Calculated properties

Task: estimate the r²SCAN result for InAl5N6 [#156] ((0001) in-plane biaxial strain of -1%).
Answer: harmonic mean of the directional hole effective masses 0.811 m0, strain energy Es 3.227 meV atom⁻¹ and average in-plane stress (tensile positive) -4.447 GPa